{"formula": "C7Cl9N", "sg": "Fdd2", "xc": "r2SCAN+D3(BJ)", "density [g/cm³]": 1.973, "mean distance to the nearest neighbour [Å]": 1.590, "lattice constant a [Å]": 17.12, "lattice constant b [Å]": 18.15, "lattice constant c [Å]": 9.037, "mean distance from the Cl site to its first shell of neighbours [Å]": 1.756}
{"formula": "BaFe6As4O20", "sg": "Pm", "xc": "r2SCAN+U", "density [g/cm³]": 3.81, "energy above competing phases [meV/atom]": 114}